Simulation summary

Compound  Symmetry  Theory  Result
Sn2CoMnLa  P4/nmm  r2SCAN  volumetric mass density 7.20 g/cm3; decomposition energy (negative if stable) 109 meV atom⁻¹; E_coh per atom 4.09 eV atom⁻¹; DOS(EF) 0.40 per eV per atom
RbC  Immm  HSE06  volumetric mass density 2.643 g/cm3; average nearest-neighbor distance 2.213 Å; a 5.040 Å; b-axis lattice constant 6.284 Å; c 7.732 Å; avg. NN distance at the Rb site (6 neighbors) 3.216 Å